Simulation summary

formula & symmetry & theory & result \\
\hline
scandium tungsten iridium boride (Sc$_2$WIr$_5$B$_2$) & P4/mbm & DFT-r2SCAN & ΔE$_{hull}$ 70 meV atom⁻¹; atomisation energy per atom 7.11 eV/atom; DOS(E$_F$) 0.51 per eV per atom; bare electronic specific heat coefficient γ 12.1 mJ/(mol K²); ρ 15.11 g/cm^3; formation energy with SOC -0.699 eV/atom \\
YbAuCd & Pnma & DFT-r2SCAN & ΔE$_{hull}$ 0.0 meV atom⁻¹; atomisation energy per atom 2.88 eV/atom; DOS(E$_F$) 0.72 per eV per atom; bare electronic specific heat coefficient γ 5.07 mJ/(mol K²); ρ 11.69 g/cm^3; formation energy with SOC -0.733 eV/atom \\
Co3In2O8 & C2/m & r2SCAN+U & ΔE$_{hull}$ 55 meV atom⁻¹; DOS(E$_F$) 0.21 per eV per atom; bare electronic specific heat coefficient γ 6.4 mJ/(mol K²); ρ 6.55 g/cm^3 \\
SrYPt2As2 & P63/mmc & DFT-r2SCAN & ΔE$_{hull}$ 0.0 meV atom⁻¹; atomisation energy per atom 5.12 eV/atom; DOS(E$_F$) 0.30 per eV per atom; bare electronic specific heat coefficient γ 4.26 mJ/(mol K²); ρ 9.01 g/cm^3; formation energy with SOC -1.263 eV/atom \\
TaTiGe$_2$Sb$_2$ & P4mm & DFT-r2SCAN & ΔE$_{hull}$ 4 meV atom⁻¹; atomisation energy per atom 4.59 eV/atom; DOS(E$_F$) 0.32 per eV per atom; bare electronic specific heat coefficient γ 4.50 mJ/(mol K²); ρ 9.05 g/cm^3; formation energy with SOC -0.338 eV/atom \\
La-Mg-Pd-Ga compound LaMgPd$_2$Ga & I-4m2 & DFT-r2SCAN & ΔE$_{hull}$ 74 meV atom⁻¹; atomisation energy per atom 4.08 eV/atom; DOS(E$_F$) 0.54 per eV per atom; bare electronic specific heat coefficient γ 6.35 mJ/(mol K²); ρ 7.24 g/cm^3 \\
Sc$_4$SbPTe$_2$ & P2/m & DFT-r2SCAN & ΔE$_{hull}$ 57 meV atom⁻¹; atomisation energy per atom 4.71 eV/atom; DOS(E$_F$) 0.50 per eV per atom; bare electronic specific heat coefficient γ 9.52 mJ/(mol K²); ρ 5.13 g/cm^3; formation energy with SOC -1.381 eV/atom \\
SrCaAuZn & Amm2 & DFT-r2SCAN & ΔE$_{hull}$ 33 meV atom⁻¹; atomisation energy per atom 2.73 eV/atom; DOS(E$_F$) 0.61 per eV per atom; bare electronic specific heat coefficient γ 5.72 mJ/(mol K²); ρ 5.78 g/cm^3; formation energy with SOC -0.545 eV/atom \\
Ca-Rh-Zn-Sn compound Ca$_2$Rh$_2$ZnSn$_3$ & Cm & DFT-r2SCAN & ΔE$_{hull}$ 24 meV atom⁻¹; atomisation energy per atom 3.93 eV/atom; DOS(E$_F$) 0.43 per eV per atom; bare electronic specific heat coefficient γ 8.16 mJ/(mol K²); ρ 6.86 g/cm^3; formation energy with SOC -0.638 eV/atom \\
La-Ir-Zn compound La$_2$Ir$_2$Zn & Immm & DFT-r2SCAN & ΔE$_{hull}$ 11 meV atom⁻¹; atomisation energy per atom 5.44 eV/atom; DOS(E$_F$) 0.65 per eV per atom; bare electronic specific heat coefficient γ 7.65 mJ/(mol K²); ρ 10.97 g/cm^3; formation energy with SOC -0.705 eV/atom \\
vanadium gold germanide (V$_{12}$Au$_3$Ge) & Pmmm & DFT-r2SCAN & ΔE$_{hull}$ 5 meV atom⁻¹; atomisation energy per atom 4.57 eV/atom; DOS(E$_F$) 0.89 per eV per atom; bare electronic specific heat coefficient γ 33.6 mJ/(mol K²); ρ 9.24 g/cm^3; formation energy with SOC -0.210 eV/atom \\
LaRhHg & Cmcm & DFT-r2SCAN & ΔE$_{hull}$ 0.0 meV atom⁻¹; atomisation energy per atom 3.97 eV/atom; DOS(E$_F$) 0.50 per eV per atom; bare electronic specific heat coefficient γ 3.54 mJ/(mol K²); ρ 10.4 g/cm^3; formation energy with SOC -0.713 eV/atom \\
Zr-Ta-Nb compound ZrTaNb$_{14}$ & Cmmm & DFT-r2SCAN & ΔE$_{hull}$ 26 meV atom⁻¹; atomisation energy per atom 6.46 eV/atom; DOS(E$_F$) 1.42 per eV per atom; bare electronic specific heat coefficient γ 53.8 mJ/(mol K²); ρ 8.93 g/cm^3; formation energy with SOC 0.025 eV/atom \\
Y-Sc-Cu compound YScCu$_2$ & P4/mmm & DFT-r2SCAN & ΔE$_{hull}$ 18 meV atom⁻¹; atomisation energy per atom 4.22 eV/atom; DOS(E$_F$) 0.60 per eV per atom; bare electronic specific heat coefficient γ 5.60 mJ/(mol K²); ρ 5.77 g/cm^3 \\
Ca-Mg-Ag compound Ca$_3$MgAg$_8$ & R3m & DFT-r2SCAN & ΔE$_{hull}$ 34 meV atom⁻¹; atomisation energy per atom 2.80 eV/atom; DOS(E$_F$) 0.43 per eV per atom; bare electronic specific heat coefficient γ 12.2 mJ/(mol K²); ρ 6.55 g/cm^3 \\
lanthanum scandium silicide (La$_2$ScSi$_2$) & P4/mbm & DFT-r2SCAN & ΔE$_{hull}$ 15 meV atom⁻¹; atomisation energy per atom 4.99 eV/atom; DOS(E$_F$) 0.59 per eV per atom; bare electronic specific heat coefficient γ 7.00 mJ/(mol K²); ρ 4.92 g/cm^3 \\
europium chloride (Eu$_4$Cl$_9$) & C2/c & r2SCAN+rVV10 & ΔE$_{hull}$ 0.0 meV atom⁻¹; atomisation energy per atom 4.47 eV/atom; DOS(E$_F$) 1.31 per eV per atom; bare electronic specific heat coefficient γ 40.2 mJ/(mol K²); ρ 4.58 g/cm^3 \\
lanthanum copper germanide (LaCuGe) & I4$_1$md & DFT-r2SCAN & ΔE$_{hull}$ 34 meV atom⁻¹; atomisation energy per atom 4.61 eV/atom; DOS(E$_F$) 0.66 per eV per atom; bare electronic specific heat coefficient γ 4.68 mJ/(mol K²); ρ 6.92 g/cm^3 \\
molybdenum nitride (Mo$_{15}$N$_{16}$) & Cm & DFT-r2SCAN & ΔE$_{hull}$ 60 meV atom⁻¹; atomisation energy per atom 5.70 eV/atom; DOS(E$_F$) 0.31 per eV per atom; bare electronic specific heat coefficient γ 22.3 mJ/(mol K²); ρ 8.71 g/cm^3 \\
Ca-La-Zn-Al compound CaLaZnAl & F-43m & DFT-r2SCAN & ΔE$_{hull}$ 40 meV atom⁻¹; atomisation energy per atom 3.10 eV/atom; DOS(E$_F$) 0.41 per eV per atom; bare electronic specific heat coefficient γ 3.84 mJ/(mol K²); ρ 4.27 g/cm^3 \\
Bi$_3$La$_8$AsTe$_4$ & R-3m & r2SCAN+rVV10 & ΔE$_{hull}$ 16 meV atom⁻¹; atomisation energy per atom 5.07 eV/atom; DOS(E$_F$) 0.47 per eV per atom; bare electronic specific heat coefficient γ 17.6 mJ/(mol K²); ρ 7.05 g/cm^3; formation energy with SOC -1.651 eV/atom \\
La-Sc-In compound La$_2$ScIn$_2$ & C2/m & DFT-r2SCAN & ΔE$_{hull}$ 45 meV atom⁻¹; atomisation energy per atom 3.85 eV/atom; DOS(E$_F$) 0.69 per eV per atom; bare electronic specific heat coefficient γ 8.10 mJ/(mol K²); ρ 5.86 g/cm^3 \\
zirconium platinum carbide (Zr$_6$Pt$_2$C) & P2$_1$/c & DFT-r2SCAN & ΔE$_{hull}$ 60 meV atom⁻¹; atomisation energy per atom 6.65 eV/atom; DOS(E$_F$) 0.62 per eV per atom; bare electronic specific heat coefficient γ 13.23 mJ/(mol K²); ρ 8.75 g/cm^3; formation energy with SOC -0.750 eV/atom \\
Ag$_3$Ca$_3$Sb$_2$As & P-62m & DFT-r2SCAN & ΔE$_{hull}$ 23 meV atom⁻¹; atomisation energy per atom 3.35 eV/atom; DOS(E$_F$) 0.004 per eV per atom; bare electronic specific heat coefficient γ 0.081 mJ/(mol K²); ρ 5.91 g/cm^3; formation energy with SOC -0.818 eV/atom \\
Sr$_4$Ge$_3$Si & Pmm2 & DFT-r2SCAN & ΔE$_{hull}$ 4 meV atom⁻¹; atomisation energy per atom 3.61 eV/atom; DOS(E$_F$) 0.26 per eV per atom; bare electronic specific heat coefficient γ 4.96 mJ/(mol K²); ρ 4.34 g/cm^3 \\
Ba-Sr-Pd-Au compound BaSrPdAu & F-43m & DFT-r2SCAN & ΔE$_{hull}$ 79 meV atom⁻¹; atomisation energy per atom 3.47 eV/atom; DOS(E$_F$) 0.55 per eV per atom; bare electronic specific heat coefficient γ 5.16 mJ/(mol K²); ρ 7.68 g/cm^3; formation energy with SOC -0.624 eV/atom \\
scandium platinum silicide (ScPt$_2$Si$_3$) & C2/m & DFT-r2SCAN & ΔE$_{hull}$ 39 meV atom⁻¹; atomisation energy per atom 5.74 eV/atom; DOS(E$_F$) 0.39 per eV per atom; bare electronic specific heat coefficient γ 5.46 mJ/(mol K²); ρ 8.78 g/cm^3; formation energy with SOC -0.830 eV/atom \\
thallium copper mercury fluoride (TlCuHg$_2$F$_8$) & P-1 & r2SCAN+U & ΔE$_{hull}$ 62 meV atom⁻¹; DOS(E$_F$) 0.05 per eV per atom; bare electronic specific heat coefficient γ 1.4 mJ/(mol K²); ρ 8.06 g/cm^3; formation energy with SOC -1.707 eV/atom \\
scandium nickel germanide (Sc$_4$NiGe$_8$) & Pmm2 & DFT-r2SCAN & ΔE$_{hull}$ 36 meV atom⁻¹; atomisation energy per atom 4.56 eV/atom; DOS(E$_F$) 0.28 per eV per atom; bare electronic specific heat coefficient γ 8.6 mJ/(mol K²); ρ 5.89 g/cm^3 \\
Ca8PdCu2 & Cm & DFT-r2SCAN & ΔE$_{hull}$ 97 meV atom⁻¹; atomisation energy per atom 2.70 eV/atom; DOS(E$_F$) 0.71 per eV per atom; bare electronic specific heat coefficient γ 18.3 mJ/(mol K²); ρ 2.62 g/cm^3 \\
calcium platinum boride (CaPt$_4$B) & P6/mmm & DFT-r2SCAN & ΔE$_{hull}$ 22 meV atom⁻¹; atomisation energy per atom 5.88 eV/atom; DOS(E$_F$) 0.44 per eV per atom; bare electronic specific heat coefficient γ 6.24 mJ/(mol K²); ρ 14.2 g/cm^3; formation energy with SOC -0.687 eV/atom \\
Pu2Pt2In & P4/mbm & DFT-r2SCAN & ΔE$_{hull}$ 1 meV atom⁻¹; atomisation energy per atom 5.02 eV/atom; DOS(E$_F$) 1.02 per eV per atom; bare electronic specific heat coefficient γ 12.00 mJ/(mol K²); ρ 14.47 g/cm^3; formation energy with SOC -0.947 eV/atom \\